Simulation summary

According to r2SCAN, orthorhombic Sr7Sn3N2 (space group Cmmm, #65) has a Fermi-level DOS including spin-orbit effects of 0.13 per eV per atom.
At the r2SCAN level, cubic CaMgZnAl (space group F-43m, #216) shows a density of states at the Fermi level of 0.27 per eV per atom.
According to r2SCAN, NaPdPS4 (space group I4/mcm) (at 300 K) has a phonon frequency below which 50% of the heat is carried for a grain size of 100 nm of 84 cm^-1 and a phonon frequency below which 90% of the heat is carried for a grain size of 100 nm of 262 cm^-1.
According to r2SCAN, Sc2Co2Sn2C (space group C2/m) has a mean atomic volume of 16.6 Å3/atom.
At the r2SCAN level, tetragonal Sr2CoAuN (space group P4/mmm, #123) shows a shear elastic modulus of 37.3 GPa, a Young's modulus of 95.0 GPa, a transverse contraction ratio of 0.27, a ρ_calc of 7.09 g/cm³, a B of 66.9 GPa and a universal anisotropy index A^U of 1.4.
According to r2SCAN, a dilute Sb solute in orthorhombic TiSi (titanium monosilicide) (space group Cmcm, #63) (remark: it replaces Si) has a ΔH_sol at saturation of 1.62 eV and a volume change of the host lattice of 10.7 Å³ per solute atom.
At the MACE-MPA-0 (machine-learned potential) level, rhombohedral CdMn2ZrO6 (space group R3, #146) (remark: without LO-TO splitting) shows a highest optical phonon frequency at Γ of 576 cm^-1.
According to r2SCAN, rhombohedral Ti2Pd3Au3 (space group R32, #155) has a Ti 3d partial density of states at the Fermi level per eV per Ti atom of 0.90, a Pd 4d partial density of states at the Fermi level per eV per Pd atom of 0.16 and an Au 5d partial density of states at the Fermi level per eV per Au atom of 0.070.
At the PBEsol level, hexagonal Sc4GaC2Sb (space group P-6m2, #187) shows a compression modulus of 100 GPa.
According to r²SCAN shifted to the HSE06 gap, rhombohedral LaZnSbO (space group R-3m, #166) has a theoretical onset energy in excess of the band gap Eg of 0.59 eV, a photon energy at which the direct absorption coefficient reaches 10 μm⁻¹ of 2.26 eV, a coefficient of direct absorption for 589 nm light of 2.9 per μm and an ideal solar cell efficiency for a 0.5 μm thick absorber with direct absorption only of 17.2 %.
According to r2SCAN, orthorhombic Gd2CuSi3 (space group Fmmm, #69) has an E_form of -0.77 eV atom⁻¹.
At the r²SCAN+D3(BJ) level, VTaCSe2 (space group P3m1) shows a softest optical mode frequency at q = 0 (negative if unstable) of 107.7 cm^-1.
According to r2SCAN, Be2GeO4 (space group I-42d) has a shear elastic modulus of 108 GPa and a Young's modulus of 270 GPa.
At the r²SCAN+rVV10 level, RbPuGeS4 (space group P-1) shows a zz component of the Rb electric-field-gradient tensor in its principal axis system of 2.55 ×10²¹ V/m², an EFG asymmetry parameter η at the Rb site of 0.26, a magnitude of e²qQ/h at the Rb site of 8.22 MHz, a Rb NQR frequency ν_NQR (highest line) of 4.16 MHz, a zz component of the Ge electric-field-gradient tensor in its principal axis system of -3.06 ×10²¹ V/m² and an EFG asymmetry parameter η at the Ge site of 0.43.
At the r2SCAN level, orthorhombic EuPd (space group Cmcm, #63) shows a Eu 5d partial density of states at the Fermi level per eV per Eu atom of 0.10, a Eu 4f partial density of states at the Fermi level per eV per Eu atom of 1.52 and a Pd 4d partial density of states at the Fermi level per eV per Pd atom of 0.057.
At the r2SCAN level, monoclinic Mo4Ru6CoNi (space group Cm, #8) (ε_[001] = -1.5%, uniaxial) shows a maximum first-shell bond length around ruthenium of 2.743 Å and a mean ε_trans of 0.514 %.